1. AgRhS2 (R-3m): HSE06 with spin–orbit coupling conductivity-to-relaxation-time ratio (undoped, a direction, 900 K) 0.0011 ×10¹⁸ per Ω m s, conductivity-to-relaxation-time ratio (undoped, c direction, 900 K) 0.0013 ×10¹⁸ per Ω m s
2. amorphous Ge15Si12Ga5Te68: a learned potential density ρ 4.924 g/cm3, number density n 28.368 atoms/nm³, mean coordination number (MCN) 2.723
3. Cu3AsSe2S2 (C2): B3LYP formation energy from the elements -0.27 eV atom⁻¹
4. anti-Ruddlesden–Popper Ca4As2O: GW (G₀W₀@r2SCAN) calculated band gap 2.57 eV
5. InSbTe3 (P21/m): r2SCAN+rVV10 calculated band gap 0.00 eV
6. Cs2Ce2SnSe6 (C2/m): r2SCAN+rVV10 ⟨q_Bader⟩(Cs) 0.80 e, ⟨q_Bader⟩(Ce) 1.84 e, ⟨q_Bader⟩(Sn) 0.99 e, ⟨q_Bader⟩(Se) -1.05 e
7. Nb5Ta (C2/m): HSE06 lowest Γ-point phonon frequency excluding acoustic modes (imaginary reported as negative) 100.3 1/cm
8. InB3AsPSb2 (P1): LDA ΔH_mix relative to InB3P2Sb2 (C2) and InB3As2Sb2 (C2) 0.853 meV/atom
9. ordered Ba0.5Sr0.5InSnH (Pm), 1 + 1 superlattice: r2SCAN formation energy from the elements -0.54 eV atom⁻¹
10. barium yttrium tantalate (C2/m): r2SCAN E_hull 0.0 meV/atom, atomisation energy per atom 6.80 eV atom⁻¹, density ρ 7.05 g/cm3, DFT+SOC formation energy -3.476 eV atom⁻¹
11. La2MnAuC (P4/mmm): r2SCAN magnetization M 0.00 μB/atom
12. Ba3Te2S (P-3m1): r2SCAN+rVV10 formation energy from the elements -2.20 eV atom⁻¹
13. YMgPt2 (P4/mmm): r2SCAN real part of the dielectric function at 633 nm -15, ε_2 at 633 nm 11
14. BaPd2As (I41/amd): r2SCAN+rVV10 bulk modulus 72 GPa
15. Sc3As2S (Immm): PET-OMAD-S (machine-learned potential) lowest Γ-point phonon frequency excluding acoustic modes (imaginary reported as negative) 109.9 1/cm
16. BaW6Br11Cl3 (R3): HSE06 calculated band gap 4.01 eV